Formula; Symmetry; Case; Functional; Remark; Result
TaNbC; P3m1, no. 156; -; DFT (r2SCAN); -; "G 130 GPa; Young modulus 333 GPa; Poisson's ratio ν 0.28; density ρ 11.3 g/cc; bulk modulus (K) 253 GPa; universal elastic anisotropy (AU) 0.74"
Cs2MnSnTe4; Fddd, no. 70; -; r2SCAN+rVV10; -; ΔEf -0.8 eV per atom
Ge4As2Te7; R-3m; holes; r2SCAN + spin-orbit coupling; The undoped crystal's own electrons and holes change the coefficient by 10 μV/K or more up to 10¹⁸ per cm³ at 300 K, up to 10¹⁹ at 600 K and up to 10²⁰ at 900 K, and the second set's often at heavier doping and lower temperature too. Those values hang on the gap, and on giving electrons and holes the same relaxation time. r2SCAN can close a real gap; "thermopower at 600 K for a doping level of 1e+20 cm⁻³ 163 uV/K; thermopower at 600 K for a doping level of 1e+21 cm⁻³ 61 uV/K"
perovskite EuScO3; -; -; DFT (r2SCAN); -; "elastic modulus c11 287 GPa; elastic modulus c12 121 GPa; elastic modulus c13 118 GPa; elastic modulus c22 270 GPa; elastic modulus c23 113 GPa; elastic modulus c33 268 GPa"